First-principles data

crystal  space group  method  result
BaCuZnSn2  I-4m2  r2SCAN meta-GGA  E above hull 60 meV atom⁻¹; cohesive energy 3.19 eV per atom; DOS at the Fermi level 0.33 per eV per atom; band value of the electronic specific heat coefficient 3.95 mJ/(mol K²); density 6.75 g/cc; ΔEf with SOC -0.402 eV per atom
CrZrV2O6  R3  r2SCAN, quasi-harmonic to first order, at constant pressure, with the electrons' part, if any  constant-pressure heat capacity Cp at 300 K computed with the r2SCAN functional 191 J/(mol K)
cubic perovskite cesium magnesium fluoride (CsMgF3)  -  r2SCAN, harmonic  first phonon band gap edge ratio from r2SCAN (upper/lower, 1 when there is no gap) 1.32; r2SCAN-calculated energy of zero-point motion 42.0 meV atom⁻¹; r2SCAN vibrational entropy at 298 K 133.5 J/(mol K); r²SCAN-calculated wavenumber of the octahedral tilting phonon (negative when imaginary) 194 cm⁻¹
Tl3Ca2USe6  C2/m  r2SCAN+rVV10  molar heat capacity at constant volume at 50 K 151 J/(mol K); molar heat capacity at constant volume at 100 K 236 J/(mol K); molar heat capacity at constant volume at 200 K 281 J/(mol K); molar heat capacity at constant volume at 298 K 290 J/(mol K); molar heat capacity at constant volume at 600 K 298 J/(mol K); molar heat capacity at constant volume at 1000 K 299 J/(mol K)
Rb2Np3RuO12  R-3m  r2SCAN meta-GGA  E above hull 55 meV atom⁻¹; cohesive energy 5.62 eV per atom; DOS at the Fermi level 0.08 per eV per atom; band value of the electronic specific heat coefficient 3.6 mJ/(mol K²); density 6.25 g/cc; ΔEf with SOC -2.613 eV per atom
La4AgGa3  P4/mmm  r2SCAN meta-GGA  E above hull 50 meV atom⁻¹; cohesive energy 3.92 eV per atom; DOS at the Fermi level 0.69 per eV per atom; band value of the electronic specific heat coefficient 12.96 mJ/(mol K²); density 6.66 g/cc
Y2Au3Al5  Ibam  r2SCAN meta-GGA  E above hull 7 meV atom⁻¹; cohesive energy 4.38 eV per atom; DOS at the Fermi level 0.36 per eV per atom; band value of the electronic specific heat coefficient 8.5 mJ/(mol K²); density 7.75 g/cc; ΔEf with SOC -0.764 eV per atom
VNiAu  I4mm  r2SCAN meta-GGA  E above hull 85 meV atom⁻¹; cohesive energy 4.36 eV per atom; DOS at the Fermi level 0.49 per eV per atom; band value of the electronic specific heat coefficient 3.45 mJ/(mol K²); density 12.3 g/cc; ΔEf with SOC -0.137 eV per atom